First-principles data

DFT-r2SCAN gives Ti4FeAl5 (P4/mmm) (on the lattice of Mn4FeAl5) (remark: doubtful: it relaxed to a cell whose proportions differ from the given one's by over 8%) a calculated band gap Eg of 0.0 eV.

r²SCAN+rVV10 predicts that orthorhombic SrBa2Na3As2P (Amm2, no. 38) has a hole effective mass along [100] of 0.18 m₀, a hole effective mass along the c axis of 1.0 m₀ and a b-axis hole mass mh,b of 1.5 m₀.

r²SCAN shifted to the HSE06 gap gives tetragonal ordered LiHf0.5Zr0.5PtGa (P-4m2, no. 115) a calculated offset of the absorption onset above the band gap of 0.63 eV, a direct absorption edge (α = 10 μm⁻¹) of 2.50 eV, an α at 589 nm (direct transitions only) of 0.081 per μm and a theoretical maximum power conversion efficiency of a 0.5 μm thick solar cell from direct absorption of 11.0 %.

DFT-HSE06 predicts that cubic CaRbF3 (Pm-3m, no. 221) has an ε∞ of 2.02, an optical index n of 1.42, a birefringence δ of 0.000, an electronic zero-frequency reflectivity R(0) of 0.030 and an electronic part of the polarisability (αel) of 5.34 Å³ per formula unit.

DFT-r2SCAN gives orthorhombic La2Si (Pnma, no. 62) a density of states at the Fermi energy of 0.53 per eV per atom.

DFT-r2SCAN predicts that orthorhombic VBiO4 (Cmcm, no. 63) has an energy above the ground-state hull of 55 meV atom⁻¹, an atomisation energy per atom of 5.11 eV atom⁻¹, a theoretical density of 5.59 g cm⁻³ and a formation energy per atom including spin-orbit coupling of -1.970 eV atom⁻¹. Measurements on VBiO4 (pucherite, Pbcn) find a density of 6.57 g/cm³ (calculated from X-ray cell).

DFT-r2SCAN gives tetragonal AgScLa (P4/nmm, no. 129) a silver 4d occupation number per atom of 9.7 and a DOS-weighted average of E − EF over occupied Ag 4d states of -5.36 eV.

DFT-r2SCAN predicts that orthorhombic YbSb2S4 (Pnma, no. 62) (remark: metallic, and in good metals electrons carry most of the heat) has a Pugh ratio (K/G) of 1.63, a longitudinal sound velocity of 3.16 km/s, a transverse speed of sound of 1.84 km/s, a Debye velocity of 2.04 km/s, a Debye temperature θD of 210 K and a minimum lattice contribution to the thermal conductivity of 0.45 W/m·K.